| compound | symmetry | functional | remark | result |
|---|---|---|---|---|
| Ca2CoMnSi2O10 | P-1 | DFT-r2SCAN | - | total spin moment 0.00 μB/formula unit |
| monoclinic Be₄Al₅B₁₁O₂₈ | P2 | DFT-r2SCAN | - | magnetic moment 0.00 μB/formula unit |
| tetragonal In₃Ga₂Sb₅ | I4/mmm | r2SCAN+rVV10 | - | total spin moment 0.00 μB per formula unit |
| Ag2Ni3 | R-3m | DFT-r2SCAN | another spin order may be lower | net magnetic moment 2.01 μB per formula unit |
| rhombohedral InAlO₂ | R3̄m | DFT-r2SCAN | - | net magnetic moment 0.00 μB/formula unit |
| MnPd2O6 | P2/m | r2SCAN+U | the magnetic order is undecided | net moment 3.00 μB per formula unit |
| tetragonal CsRbS | P4/nmm | r2SCAN+rVV10 | - | magnetic moment 0.00 μB per formula unit |
| tetragonal Be₆MnFeCo₂Zn₆ | I4̄2m | vdW-DF-cx | another spin order may be lower | net moment per formula unit 3.83 μB |
| orthorhombic MgZn₃Ti₂O₈ | P222₁ | DFT-r2SCAN | - | magnetic moment per formula unit 0.00 μB |
| MnCoNi6 | P4/mmm | LDA (VWN) | - | net moment per formula unit 8.32 μB |
| tetragonal Fe₂CoPdN | P4/mmm | DFT-r2SCAN | - | net magnetic moment 0.00 μB/formula unit |
| monoclinic MoO2 | P21/c | r2SCAN+rVV10 | - | net magnetic moment 0.00 μB/formula unit |
| monoclinic Ag₂CdSiS₄ | Pc | DFT-r2SCAN | - | net moment 0.00 μB/formula unit |
| NiPt | C2/m | DFT-PBEsol | - | magnetic moment 1.00 μB per formula unit |
| Lu2MgTe4 | Fd-3m | r2SCAN+rVV10 | - | magnetic moment per formula unit 0.00 μB |
| monoclinic K₂Zn₂ZrOS₄ | C2/m | DFT-r2SCAN | - | magnetic moment 0.00 μB per formula unit |